| Crystal | Symmetry | Functional | Result |
|---|---|---|---|
| hexagonal La10Bi3Te3 | P-62m | r2SCAN+rVV10 | average volume of lanthanum atoms by Bader partitioning 29.2 Å³; average volume of bismuth atoms by Bader partitioning 40.3 Å³; average volume of tellurium atoms by Bader partitioning 38.2 Å³ |
| hexagonal TiCoAl | P63/mmc | r2SCAN | N_3d(E_F) of Ti in states/(eV·Ti atom) 0.19; N_3d(E_F) of Co in states/(eV·Co atom) 0.12; N_3p(E_F) of Al in states/(eV·Al atom) 0.028 |